Computed values

crystal; symmetry; theory; remark; result
CrV₅; #65; PET-OMat-S (machine-learned potential); -; unit-cell volume (12 atoms) 157.0 Å³
CdCa₂O₃; #70; r2SCAN meta-GGA; -; "volume of the conventional unit cell 1293 Å³; number of atoms in the cell 96"
ZnBaSi; #194; r2SCAN meta-GGA; -; "unit cell volume 161.0 Å³; number of formula units Z 2"
Sn₃Pb₅; #123; r2SCAN meta-GGA; -; volume of the conventional unit cell (Z = 1) 238.5 Å³
InIrRhTi; #216; r2SCAN meta-GGA; -; unit cell volume (16 atoms) 251.2 Å³
Pt₄NiCo₂Mn; #42; r2SCAN meta-GGA; -; "cell volume V 438.1 Å³; number of atoms in the cell 32"
C₁₇H₁₅PO₄; #1; r2SCAN+D3(BJ)-ATM; doubtful: the cell isn't fully relaxed; cell volume (Z = 1) 347.1 Å³
CuIrHf; #63; r2SCAN meta-GGA; -; unit cell volume (Z = 4) 192.8 Å³